Calculated properties

Formula  Theory  Result
KF (100)/monoclinic Ga2O3 (100)  r2SCAN+rVV10  work of separation 0.522 J/m²; shortest distance across 1.98 Å; interface dipole -2.29 eV
Gd3NbO7 (010)/La3TaO7 (100)  r2SCAN+rVV10  work of separation 3.08 J/m²; shortest distance across 2.24 Å; interface dipole 3.14 eV
RbSmS2 (10-14)/La2SiO5 (010)  r2SCAN+rVV10  work of separation 0.73 J/m²; shortest distance across 2.24 Å; interface dipole 0.33 eV
Mo5Si3 (101)/Pd3Sn (111)  r2SCAN+rVV10  work of separation 3.35 J/m²; shortest distance across 2.41 Å; contact potential -0.24 eV